TiZrVTe6 [Cm], +1.6% biaxial strain in the (001) plane, other dimensions held / PBEsol+DMFT / electronic heat capacity coefficient γ 57.213 mJ/(mol K²)
Ba2NiFe10Sn2O22 [P-3m1] / r²SCAN+U / vibrational entropy (50 K) 41 J/(mol K) / vibrational entropy (100 K) 163 J/(mol K) / vibrational entropy (200 K) 451 J/(mol K) / vibrational entropy (298 K) 710 J/(mol K) / vibrational entropy (600 K) 1269 J/(mol K) / vibrational entropy (1000 K) 1720 J/(mol K)
In5P3Te3 [Pmm2] / r²SCAN, harmonic, at constant volume / harmonic heat capacity at 298 K by r2SCAN 257 J/(mol K)
NaCaVO4 [Cmcm] / r2SCAN meta-GGA / isochoric heat capacity (50 K) 24.5 J/(mol K) / isochoric heat capacity (100 K) 64.4 J/(mol K) / isochoric heat capacity (200 K) 111.3 J/(mol K) / isochoric heat capacity (298 K) 134.4 J/(mol K) / isochoric heat capacity (600 K) 160.3 J/(mol K) / isochoric heat capacity (1000 K) 169.4 J/(mol K)
Er5Au2Sb [I4/mcm] / r2SCAN meta-GGA (remark: 4f levels left out) / energy above hull 10 meV/atom / states at Fermi level 0.75 per eV per atom / unenhanced Sommerfeld coefficient 14.16 mJ/(mol K²) / density 11.05 g/cm³ / formation energy with spin-orbit coupling -0.896 eV/atom
PtCu6Zn2 [C2/m] / r2SCAN meta-GGA / energy above hull 27 meV/atom / cohesive energy 3.71 eV/atom / states at Fermi level 0.27 per eV per atom / unenhanced Sommerfeld coefficient 5.67 mJ/(mol K²) / density 10.57 g/cm³ / formation energy with spin-orbit coupling -0.148 eV/atom
Mn3Pd4Ga [I4/mmm] / r2SCAN meta-GGA / energy above hull 17 meV/atom / cohesive energy 4.17 eV/atom / states at Fermi level 0.30 per eV per atom / unenhanced Sommerfeld coefficient 5.60 mJ/(mol K²) / density 9.32 g/cm³
MoPt2 [Immm], -1.6% (100) biaxial strain / PBEsol+DMFT / electronic heat capacity coefficient γ 4.752 mJ/(mol K²)
La2PtCu [Amm2] / r2SCAN meta-GGA / energy above hull 21 meV/atom / cohesive energy 5.08 eV/atom / states at Fermi level 0.95 per eV per atom / unenhanced Sommerfeld coefficient 8.96 mJ/(mol K²) / density 8.81 g/cm³ / formation energy with spin-orbit coupling -0.705 eV/atom
NaNi4H8 [C2/m] / r²SCAN, harmonic / vibrational entropy at 298 K by r2SCAN 191 J/(mol K) / highest phonon at Γ without the LO shift by r2SCAN 1304 cm⁻¹ / most imaginary phonon (negative, or 0 if there is none) by r2SCAN 0 cm⁻¹ / lowest optical phonon at Γ (negative if imaginary) by r2SCAN 25 cm⁻¹ / mean phonon frequency by r2SCAN 740 cm⁻¹ / zero-point energy by r2SCAN 137.6 meV per atom
tetragonal YOF [P4/nmm] / r2SCAN meta-GGA / isochoric heat capacity (50 K) 8.7 J/(mol K) / isochoric heat capacity (100 K) 27.3 J/(mol K) / isochoric heat capacity (200 K) 51.3 J/(mol K) / isochoric heat capacity (298 K) 61.8 J/(mol K) / isochoric heat capacity (600 K) 71.1 J/(mol K) / isochoric heat capacity (1000 K) 73.5 J/(mol K)
Hf2CSe [P63/mmc] / r2SCAN meta-GGA / energy above hull 0.0 meV/atom / cohesive energy 7.02 eV/atom / states at Fermi level 0.15 per eV per atom / unenhanced Sommerfeld coefficient 1.36 mJ/(mol K²) / density 11.73 g/cm³ / formation energy with spin-orbit coupling -1.304 eV/atom
SrRuF6 [P-1] / r2SCAN meta-GGA / isochoric heat capacity (50 K) 40.8 J/(mol K) / isochoric heat capacity (100 K) 90.4 J/(mol K) / isochoric heat capacity (200 K) 142.4 J/(mol K) / isochoric heat capacity (298 K) 166.4 J/(mol K) / isochoric heat capacity (600 K) 189.6 J/(mol K) / isochoric heat capacity (1000 K) 196.0 J/(mol K)
DyPt3B [P4mm] / r2SCAN meta-GGA / isochoric heat capacity (50 K) 49.0 J/(mol K) / isochoric heat capacity (100 K) 82.5 J/(mol K) / isochoric heat capacity (200 K) 104.5 J/(mol K) / isochoric heat capacity (298 K) 113.5 J/(mol K) / isochoric heat capacity (600 K) 121.5 J/(mol K) / isochoric heat capacity (1000 K) 123.5 J/(mol K)
TaNb2W3 [P4/mmm] / PBEsol+DMFT / electronic heat capacity coefficient γ 9.456 mJ/(mol K²)
CaMg2As2 [P-3m1] / r2SCAN meta-GGA / isochoric heat capacity (50 K) 27.5 J/(mol K) / isochoric heat capacity (100 K) 71.5 J/(mol K) / isochoric heat capacity (200 K) 105.5 J/(mol K) / isochoric heat capacity (298 K) 115.5 J/(mol K) / isochoric heat capacity (600 K) 122.5 J/(mol K) / isochoric heat capacity (1000 K) 124.0 J/(mol K)